First-principles data

crystal, space group, theory, result, observed
Pd₈Cu₂Te, C2/m, r2SCAN meta-GGA, shear modulus μ 39.9 GPa; tensile modulus 111 GPa; transverse contraction ratio 0.39; density ρ 11.2 g/cm^3; inverse volume compressibility 164 GPa; universal anisotropy index A^U 1.8, -
LiZn3Sb5, P-43m, r2SCAN+D4, shear modulus μ 20 GPa; tensile modulus 53 GPa, -
Ti₂S, Pnnm, r2SCAN meta-GGA, shear modulus μ 92.0 GPa; tensile modulus 231 GPa; transverse contraction ratio 0.25; density ρ 4.84 g/cm^3; inverse volume compressibility 157 GPa; universal anisotropy index A^U 0.24, density 4.6 g/cm³
CaV(PO₄)₂, C2/m, r2SCAN+U, shear modulus μ 58 GPa; tensile modulus 141 GPa, -
La₂Fe₂Si₂C, C2/m, r2SCAN meta-GGA, shear modulus μ 51.0 GPa; tensile modulus 126 GPa; transverse contraction ratio 0.24; density ρ 5.92 g/cm^3; inverse volume compressibility 76.9 GPa; universal anisotropy index A^U 1.2, -
YAuPb, F-43m, r2SCAN meta-GGA, shear modulus μ 39.0 GPa; tensile modulus 101 GPa; transverse contraction ratio 0.29; density ρ 10.4 g/cm^3; inverse volume compressibility 80.1 GPa; universal anisotropy index A^U 0.10, -
CoNi₄Zn₅, P4/mmm, r2SCAN meta-GGA, shear modulus μ 69.2 GPa; tensile modulus 182 GPa; transverse contraction ratio 0.31; density ρ 8.82 g/cm^3; inverse volume compressibility 164 GPa; universal anisotropy index A^U 2.6, -
Cu2Cr3TaS8, R-3m, r2SCAN meta-GGA, shear modulus μ 44.3 GPa; tensile modulus 115 GPa; transverse contraction ratio 0.30; density ρ 4.86 g/cm^3; inverse volume compressibility 96.6 GPa; universal anisotropy index A^U 0.12, -